r2SCAN+rVV10 run on MnThTe3 (manganese thorium telluride) (Cmcm) finished: average Bader volume per Mn atom = 13.9 Å³, average Bader volume per Th atom = 23.4 Å³, average Bader volume per Te atom = 36.5 Å³
r²SCAN run on Sc2Hf intermetallic (Cm) finished: average Bader volume per Sc atom = 18.6 Å³, average Bader volume per Hf atom = 33.9 Å³
r²SCAN run on Mo15Se19 (R-3c) finished: average Bader volume per Mo atom = 14.1 Å³, average Bader volume per Se atom = 29.3 Å³
r²SCAN run on MgZr2Sn (P4/mmm) finished: average Bader volume per Mg atom = 6.6 Å³, average Bader volume per Zr atom = 22.3 Å³, average Bader volume per Sn atom = 35.0 Å³
r²SCAN run on TaCu2Zn intermetallic (P4/mmm) finished: average Bader volume per Ta atom = 15.2 Å³, average Bader volume per Cu atom = 13.4 Å³, average Bader volume per Zn atom = 12.3 Å³
r2SCAN+rVV10 run on CeCdI6 (cerium cadmium iodide) (P-31m) finished: average Bader volume per Ce atom = 20.1 Å³, average Bader volume per Cd atom = 18.5 Å³, average Bader volume per I atom = 48.4 Å³
r2SCAN+rVV10 run on C13H15NOS2 (P21) finished: average Bader volume per C atom = 9.4 Å³, average Bader volume per H atom = 6.4 Å³, average Bader volume per O atom = 17.4 Å³, average Bader volume per N atom = 11.0 Å³, average Bader volume per S atom = 27.5 Å³
r²SCAN run on PdGa4Al intermetallic (I4/mcm) finished: average Bader volume per Pd atom = 21.5 Å³, average Bader volume per Ga atom = 17.5 Å³, average Bader volume per Al atom = 9.7 Å³
r²SCAN run on Fr4OsO6 (francium osmium oxide) (R-3c) finished: average Bader volume per Fr atom = 40.0 Å³, average Bader volume per Os atom = 8.8 Å³, average Bader volume per O atom = 15.7 Å³
r²SCAN run on Pt3Au2In8 intermetallic (Cmmm) finished: average Bader volume per Pt atom = 23.4 Å³, average Bader volume per Au atom = 25.3 Å³, average Bader volume per In atom = 19.6 Å³
r²SCAN run on CaLa5Ag6 intermetallic (Cmmm) finished: average Bader volume per Ca atom = 15.5 Å³, average Bader volume per La atom = 24.9 Å³, average Bader volume per Ag atom = 31.3 Å³
r²SCAN run on BaPr2MnS5 (I4/mcm) finished: average Bader volume per Ba atom = 26.7 Å³, average Bader volume per Pr atom = 19.2 Å³, average Bader volume per Mn atom = 12.9 Å³, average Bader volume per S atom = 28.2 Å³
r²SCAN run on RuPt2Sn4 intermetallic (R-3m) finished: average Bader volume per Ru atom = 19.3 Å³, average Bader volume per Pt atom = 23.7 Å³, average Bader volume per Sn atom = 19.9 Å³
r²SCAN run on CoRu5Ir6 (Immm) finished: average Bader volume per Co atom = 9.8 Å³, average Bader volume per Ru atom = 12.8 Å³, average Bader volume per Ir atom = 15.1 Å³
r²SCAN run on HfTi12Sn3 intermetallic (Pmmm) finished: average Bader volume per Hf atom = 24.8 Å³, average Bader volume per Ti atom = 15.1 Å³, average Bader volume per Sn atom = 29.0 Å³
r²SCAN run on MgPdAgAl intermetallic (F-43m) finished: average Bader volume per Mg atom = 5.4 Å³, average Bader volume per Pd atom = 24.7 Å³, average Bader volume per Ag atom = 22.4 Å³, average Bader volume per Al atom = 10.5 Å³